Calculations on Mg3Rh3CuZn2 (space group P-62m) with r2SCAN yield a Drude plasma frequency of 5.04 eV, an rms band velocity at the Fermi level of 6.76 ×10⁵ m/s, a ρ$_{0}$ × λ of 13.8 ×10⁻¹⁶ Ω m², a minimum plasma frequency of 4.00 eV, a Drude plasma energy (maximum over directions) of 5.49 eV and an electrical resistivity times electron mean free path (ρ·λ) for transport along the best axis of 12.4 ×10⁻¹⁶ Ω m². With r2SCAN, we obtain for La$_{3}$Cu$_{3}$Au$_{2}$ (space group Cmcm, no. 63) a Drude plasma frequency of 2.97 eV, an rms band velocity at the Fermi level of 3.25 ×10⁵ m/s, a ρ$_{0}$ × λ of 19.4 ×10⁻¹⁶ Ω m², a minimum plasma frequency of 2.37 eV, a Drude plasma energy (maximum over directions) of 3.59 eV and an electrical resistivity times electron mean free path (ρ·λ) for transport along the best axis of 14.1 ×10⁻¹⁶ Ω m². With r2SCAN, we obtain for Sc$_{5}$CuIn$_{4}$ (space group P4/mmm, no. 123) a Drude plasma frequency of 3.39 eV, an rms band velocity at the Fermi level of 4.05 ×10⁵ m/s, a ρ$_{0}$ × λ of 19.1 ×10⁻¹⁶ Ω m², a minimum plasma frequency of 2.52 eV, a Drude plasma energy (maximum over directions) of 3.76 eV and an electrical resistivity times electron mean free path (ρ·λ) for transport along the best axis of 15.9 ×10⁻¹⁶ Ω m². With r2SCAN, we obtain for Ba$_{5}$Zn$_{5}$In (space group P-6m2, no. 187) a Drude plasma frequency of 2.41 eV, an rms band velocity at the Fermi level of 3.23 ×10⁵ m/s, a ρ$_{0}$ × λ of 29.8 ×10⁻¹⁶ Ω m², a minimum plasma frequency of 1.47 eV, a Drude plasma energy (maximum over directions) of 2.77 eV and an electrical resistivity times electron mean free path (ρ·λ) for transport along the best axis of 23.3 ×10⁻¹⁶ Ω m². With r2SCAN, we obtain for ZrNi$_{4}$Al$_{3}$ (space group R-3m, no. 166) a Drude plasma frequency of 4.53 eV, an rms band velocity at the Fermi level of 4.17 ×10⁵ m/s, a ρ$_{0}$ × λ of 11.0 ×10⁻¹⁶ Ω m², a minimum plasma frequency of 4.10 eV, a Drude plasma energy (maximum over directions) of 4.73 eV and an electrical resistivity times electron mean free path (ρ·λ) for transport along the best axis of 10.6 ×10⁻¹⁶ Ω m². Calculations on Ge$_{2}$SbTe$_{4}$ (space group C2/m, no. 12) with r²SCAN+rVV10 yield a Drude plasma frequency of 2.96 eV, an rms band velocity at the Fermi level of 5.28 ×10⁵ m/s, a ρ$_{0}$ × λ of 31.0 ×10⁻¹⁶ Ω m², a minimum plasma frequency of 2.69 eV, a Drude plasma energy (maximum over directions) of 3.25 eV and an electrical resistivity times electron mean free path (ρ·λ) for transport along the best axis of 27.2 ×10⁻¹⁶ Ω m². With r2SCAN, we obtain for CrNiRhIr (space group Pmm2) a Drude plasma frequency of 5.90 eV, an rms band velocity at the Fermi level of 4.26 ×10⁵ m/s, a ρ$_{0}$ × λ of 6.58 ×10⁻¹⁶ Ω m², a minimum plasma frequency of 5.42 eV, a Drude plasma energy (maximum over directions) of 6.65 eV and an electrical resistivity times electron mean free path (ρ·λ) for transport along the best axis of 5.43 ×10⁻¹⁶ Ω m². With r2SCAN, we obtain for Ba3Al2Sn3 (space group Cmcm) a Drude plasma frequency of 1.64 eV, an rms band velocity at the Fermi level of 3.66 ×10⁵ m/s, a ρ$_{0}$ × λ of 70.0 ×10⁻¹⁶ Ω m², a minimum plasma frequency of 1.08 eV, a Drude plasma energy (maximum over directions) of 2.21 eV and an electrical resistivity times electron mean free path (ρ·λ) for transport along the best axis of 39.3 ×10⁻¹⁶ Ω m². With r2SCAN, we obtain for W5Rh6Pt (space group Immm) a Drude plasma frequency of 3.80 eV, an rms band velocity at the Fermi level of 3.90 ×10⁵ m/s, a ρ$_{0}$ × λ of 14.8 ×10⁻¹⁶ Ω m², a minimum plasma frequency of 2.82 eV, a Drude plasma energy (maximum over directions) of 4.58 eV and an electrical resistivity times electron mean free path (ρ·λ) for transport along the best axis of 10.5 ×10⁻¹⁶ Ω m². Calculations on Na$_{4}$NpTa$_{3}$N$_{8}$ (space group R-3m, no. 166) with r2SCAN yield a Drude plasma frequency of 1.66 eV, an rms band velocity at the Fermi level of 2.68 ×10⁵ m/s, a ρ$_{0}$ × λ of 53.1 ×10⁻¹⁶ Ω m², a minimum plasma frequency of 0.26 eV, a Drude plasma energy (maximum over directions) of 2.02 eV and an electrical resistivity times electron mean free path (ρ·λ) for transport along the best axis of 35.9 ×10⁻¹⁶ Ω m². Calculations on MoPt$_{3}$ (space group P4/mmm, no. 123) with r2SCAN yield a Drude plasma frequency of 7.08 eV, an rms band velocity at the Fermi level of 6.23 ×10⁵ m/s, a ρ$_{0}$ × λ of 6.56 ×10⁻¹⁶ Ω m², a minimum plasma frequency of 5.23 eV, a Drude plasma energy (maximum over directions) of 7.84 eV and an electrical resistivity times electron mean free path (ρ·λ) for transport along the best axis of 5.35 ×10⁻¹⁶ Ω m². With r2SCAN, we obtain for FeCo4Zn (space group Cmmm) a Drude plasma frequency of 6.39 eV, an rms band velocity at the Fermi level of 5.02 ×10⁵ m/s, a ρ$_{0}$ × λ of 9.13 ×10⁻¹⁶ Ω m², a minimum plasma frequency of 6.30 eV, a Drude plasma energy (maximum over directions) of 6.58 eV and an electrical resistivity times electron mean free path (ρ·λ) for transport along the best axis of 8.02 ×10⁻¹⁶ Ω m². With r2SCAN, we obtain for Pd12AlBi3 (space group P4/mmm) a Drude plasma frequency of 3.10 eV, an rms band velocity at the Fermi level of 3.50 ×10⁵ m/s, a ρ$_{0}$ × λ of 20.3 ×10⁻¹⁶ Ω m², a minimum plasma frequency of 2.37 eV, a Drude plasma energy (maximum over directions) of 3.41 eV and an electrical resistivity times electron mean free path (ρ·λ) for transport along the best axis of 17.0 ×10⁻¹⁶ Ω m². With r2SCAN, we obtain for Sc$_{6}$Pd$_{5}$Ag (space group Immm, no. 71) a Drude plasma frequency of 5.78 eV, an rms band velocity at the Fermi level of 6.03 ×10⁵ m/s, a ρ$_{0}$ × λ of 9.26 ×10⁻¹⁶ Ω m², a minimum plasma frequency of 5.51 eV, a Drude plasma energy (maximum over directions) of 6.02 eV and an electrical resistivity times electron mean free path (ρ·λ) for transport along the best axis of 8.65 ×10⁻¹⁶ Ω m². Calculations on Ti$_{2}$MnCu (space group P4/mmm, no. 123) with r2SCAN yield a Drude plasma frequency of 4.36 eV, an rms band velocity at the Fermi level of 3.31 ×10⁵ m/s, a ρ$_{0}$ × λ of 9.11 ×10⁻¹⁶ Ω m², a minimum plasma frequency of 4.14 eV, a Drude plasma energy (maximum over directions) of 4.77 eV and an electrical resistivity times electron mean free path (ρ·λ) for transport along the best axis of 7.86 ×10⁻¹⁶ Ω m². With r2SCAN, we obtain for ZnAl$_{6}$ (space group Cmcm, no. 63) a Drude plasma frequency of 8.17 eV, an rms band velocity at the Fermi level of 10.9 ×10⁵ m/s, a ρ$_{0}$ × λ of 8.66 ×10⁻¹⁶ Ω m², a minimum plasma frequency of 7.26 eV, a Drude plasma energy (maximum over directions) of 8.84 eV and an electrical resistivity times electron mean free path (ρ·λ) for transport along the best axis of 7.71 ×10⁻¹⁶ Ω m².